[hybrid DFT (HSE06)] (010)-oriented CsHgFCl2 surface in P21/m, monoclinic, 11.2 Å film: calculated smallest valence-to-conduction band gap at the same k-point = 4.082 eV
[hybrid DFT (HSE06)] lanthanum dititanate in P21, monoclinic, Ti_La, site 2a at 0.35 0.54 0.89 (remark: further charges may be stable): (+/0) defect level above the top of the valence band = 3.39 eV, (+/0) defect level below the bottom of the conduction band = 1.17 eV
[hybrid DFT (HSE06)] AgAl11O17 in Cmcm, orthorhombic: calculated band gap Eg = 5.00 eV
[r2SCAN with HSE06 band edges] scandium oxysulphide in P63/mmc, hexagonal, F_S, in the growth that favours it most (remark: further charges may be stable): defect formation energy at the valence band maximum (q = +1) = -1.53 eV
[DFT (r2SCAN)] YB12 contact to ZnO(0001): γ_int = -3.08 J m-2
[r2SCAN + SOC] Pt2CrSe6 in C2/m, monoclinic: magnetocrystalline anisotropy constant = 0.85 MJ/m³, magnetocrystalline anisotropy energy = 1.0 meV per magnetic atom, spin-only magnetisation = 0.16 T
[PET-MAD-S 1.6 (machine-learned potential)] Be2Zn2S3Se in P3m1, trigonal: stiffness matrix element C44 = 38.78 GPa, VRH Poisson's ratio = 0.266, polycrystalline longitudinal elastic wave velocity vl = 5.986 km/s, isotropic aggregate VS = 3.381 km/s, θD from elastic constants = 429.4 K
[r2SCAN+rVV10] Cd3PCl3 in Pnma, orthorhombic: electron DOS mass mde = 0.26 m_0, effective density of states in the conduction band at room temperature = 3.3e+18 cm^-3, energy offset of the second conduction band from the first = 1.31 eV, hole eff. mass = 2.8 m_0, valence band DOS mass = 3.6 m_0, effective valence band density of states (300 K) = 1.7e+20 cm^-3